First-principles data

We ran r2SCAN meta-GGA on La4InSnO in Cmcm and found that its states at the Fermi level per eV per atom of its element (O 2p) is 0.044.